GGA-PBEsol run on Cd2CoSn (space group P63/mmc) finished: density = 9.131 g/cm3, average nearest-neighbor distance = 2.665 Å, unit-cell parameter a = 4.396 Å, lattice constant c = 8.747 Å, average Cd-site bond length (11 nearest neighbors) = 2.939 Å
r²SCAN run on Pd4Ba2As3P (space group #115) finished: density = 7.64 g/cm3
r2SCAN+rVV10 run on In4Pb3O12 (space group #2) finished: density = 8.64 g/cm3, energy above the lowest-energy combination of other phases = 5 meV per atom, atomisation energy per atom = 4.33 eV atom⁻¹
r²SCAN run on KN3 (space group #123) finished: density = 1.965 g/cm3, average nearest-neighbor distance = 1.622 Å, unit-cell parameter a = 3.547 Å, lattice constant c = 5.449 Å, average K-site bond length (8 nearest neighbors) = 2.944 Å [expt.: KN3 (I4/mcm): density = 2.038 g/cm³]
r²SCAN run on AgMoBaP3 (space group #2) finished: density = 5.83 g/cm3, energy above the lowest-energy combination of other phases = 99 meV per atom, atomisation energy per atom = 4.09 eV atom⁻¹, DOS(EF) = 0.22 per eV per atom
r2SCAN+U+rVV10 run on Ni2VRe2AsO14 (space group P-31c) finished: density = 5.78 g/cm3, energy above the lowest-energy combination of other phases = 51 meV per atom
r²SCAN run on a-Mo–Ta–B (62 at.% Mo, 24 at.% Ta and 14 at.% B) (remark: a learned potential made the glass) finished: density = 11.329 g/cm3, average coordination number Z = 12.37, avg. bond length = 2.820 Å, formation energy = 0.112 eV atom⁻¹
r²SCAN run on Ti2TaVN6 (space group P4mm) finished: density = 6.34 g/cm3, energy above the lowest-energy combination of other phases = 335 meV per atom, atomisation energy per atom = 6.15 eV atom⁻¹, DOS(EF) = 0.25 per eV per atom
r2SCAN+rVV10 run on Ga3TcN20O56 (space group #82) finished: density = 2.60 g/cm3, energy above the lowest-energy combination of other phases = 29 meV per atom, atomisation energy per atom = 3.83 eV atom⁻¹
r²SCAN run on amorphous Fe44Co37B19 (remark: a learned potential made the glass) finished: density = 7.821 g/cm3, average coordination number Z = 12.305, avg. bond length = 2.449 Å, formation energy = 0.005 eV atom⁻¹
r²SCAN run on Al3CuNi (space group #164) finished: density = 4.82 g/cm3, energy above the lowest-energy combination of other phases = -12 meV per atom, atomisation energy per atom = 4.32 eV atom⁻¹, DOS(EF) = 0.18 per eV per atom
r²SCAN run on ThLaCN (space group #129) finished: density = 8.70 g/cm3, energy above the lowest-energy combination of other phases = 64 meV per atom, atomisation energy per atom = 6.53 eV atom⁻¹, DOS(EF) = 0.20 per eV per atom